First-principles data

At the PBE+U level, Al2Mn3O6 (Cm) shows a unit cell volume (22 atoms) of 253.9 Å³. According to LDA, CSbZr6 (R-3) has a unit cell volume (hexagonal axes) of 474.5 Å³, a number of atoms in the cell of 24 and a volume per atom of 19.77 Å³. At the MACE-MPA-0 (machine-learned potential) level, Nb3V4 (R-3m) (remark: doubtful: it relaxed to a cell whose proportions differ from the given one's by over 8%) shows a unit cell volume (hexagonal axes) of 328.3 Å³ and a number of formula units Z of 3. According to PBE, Ir2P (Fm-3m) has a unit cell volume (Z = 4) of 174.7 Å³. According to SevenNet-0 (machine-learned potential), Li2TaNbP2I2 (P-6m2) has a unit cell volume (24 atoms) of 475.0 Å³. At the r2SCAN+rVV10 level, In4S8Sb (F-43m) shows a unit cell volume (52 atoms) of 1251 Å³. According to r2SCAN, As2Ca6NS (P21/c) has a unit cell volume (20 atoms) of 486.4 Å³ and a volume per atom of 24.32 Å³. According to r2SCAN, CuGaNiZn (P4mm) has a unit cell volume of 49.00 Å³, a number of formula units Z of 1 and a volume per atom of 12.25 Å³. At the r2SCAN level, LiPt (Fd-3m) shows a unit cell volume of 226.4 Å³ and a number of atoms in the cell of 16. At the r2SCAN+U level, Cr8GaO48Te8Y7 (P-1) shows a unit cell volume of 866.2 Å³ and a number of formula units Z of 1. According to PET-OMAD-S (machine-learned potential), B2 BrRb has a unit cell volume of 67.59 Å³, a number of formula units Z of 1 and a volume per atom of 33.79 Å³. According to HSE06, AuHf2V (P4/mmm) has a unit cell volume of 74.27 Å³ and a number of formula units Z of 1. According to GFN1-xTB (tight binding), CSi5 (P3m1) has a unit cell volume (6 atoms) of 109.8 Å³. At the LDA level, GePt2Si (Pmc21) shows a unit cell volume of 243.4 Å³ and a number of formula units Z of 4. At the LAK level, InO3Sc (R3m) shows a unit cell volume (hexagonal axes, 15 atoms) of 198.5 Å³ and a volume per atom of 13.23 Å³. According to BEEF-vdW, In3Rh4Ti (P4/mmm) has a unit cell volume of 133.4 Å³ and a number of formula units Z of 1. At the rev-vdW-DF2 level, PtS2Se2Zr (Pm) shows a unit cell volume (Z = 1) of 130.8 Å³ and a volume per atom of 21.79 Å³. According to r2SCAN+rVV10, GeIn2Se (I-42d) has a unit cell volume (Z = 4) of 466.9 Å³. At the r2SCAN level, AsBa3I3 (Pm-3m) shows a unit cell volume (7 atoms) of 328.1 Å³. According to PBE+D3(BJ), PdS6Ta2 (C2/m) has a unit cell volume (18 atoms) of 335.9 Å³. According to PBEsol, rock-salt FK has a unit cell volume (8 atoms) of 148.2 Å³. According to r2SCAN, Sc2TeSe3 (P1) has a unit cell volume of 314.9 Å³, a number of formula units Z of 2 and a volume per atom of 26.24 Å³. According to r2SCAN, spinel CoO4Rh2 has a unit cell volume of 614.3 Å³ and a number of atoms in the cell of 56. At the r2SCAN level, Al7DyFe5 (Imm2) shows a unit cell volume (26 atoms) of 376.0 Å³.